{"compound": "AlGaSc2", "space_group": "Amm2", "method": "DFT (r2SCAN)", "remark": "the magnetic order is undecided", "largest atomic moment [μB]": 0.19, "magnetisation [T]": 0.00, "size of the spin polarisation at Fermi level [%]": 0.00, "lead of parallel spins over the best other order [meV per magnetic atom]": -1}
{"compound": "CNiTi2", "space_group": "Cmcm", "method": "DFT (r2SCAN)", "volume [Å³/atom]": 12.1}
{"compound": "Sb6S4Se2Te3", "space_group": "Cm", "system": "sheet, 1 layer", "method": "GW (G₀W₀@r²SCAN)", "calculated band gap [eV]": 1.24}
{"compound": "Cl6RbTc", "space_group": "R-3m", "method": "r²SCAN+rVV10", "permittivity at 633 nm (ε1)": 5.8, "permittivity at 633 nm (ε2)": 1.9}
{"compound": "wurtzite zinc oxide", "space_group": "P6_3mc", "system": "Zr_i migration, q = +4", "method": "hybrid DFT (HSE06)", "remark": "In r2SCAN another form that isn't compact lies up to 0.4 eV below the one that the barrier counts from", "migration barrier (within the (0 0 1) plane) [eV]": 1.50}
{"compound": "Pd8Ga2Te", "space_group": "C2/m", "method": "DFT (r2SCAN)", "permittivity at 633 nm (ε1)": -3.6, "permittivity at 633 nm (ε2)": 18}
{"compound": "Cu10Si3", "space_group": "P6_3/m", "method": "DFT (r2SCAN)", "volume [Å³/atom]": 11.9}
{"compound": "IrO6SbZn", "space_group": "P4_2nm", "system": "at 600 K", "method": "DFT (r2SCAN)", "lattice thermal conductivity (a) [W/(m K)]": 7.5, "lattice thermal conductivity (b) [W/(m K)]": 7.5, "lattice thermal conductivity (c) [W/(m K)]": 9.0}